Simulation summary

Cd4SeSPo2 (space group Ama2) by LDA (remark: doubtful: it includes the strain energy of another functional's geometry) -> configurational energy (I-4 ordering taken as zero) 11.11 meV/atom